## HfSnO4 (I41/amd)
BEEF-vdW results
remark: without LO-TO splitting
highest zone-center phonon frequency: 810 cm⁻¹

## SnGeSi4 (P3m1), at 4 GPa
DFT (PBEsol) results
remark: without LO-TO splitting
highest zone-center phonon frequency: 492 cm⁻¹

## Ga2TeSe (P-6m2), -2.4% uniaxial strain parallel to [11-20]
HSE06+D3 results
remark: doubtful: the cell may not be fully relaxed; without LO-TO splitting
highest zone-center phonon frequency: 302 cm⁻¹

## CuGeSb (P213)
PET-OMAD-S (machine-learned potential) results
remark: without LO-TO splitting
highest zone-center phonon frequency: 214 cm⁻¹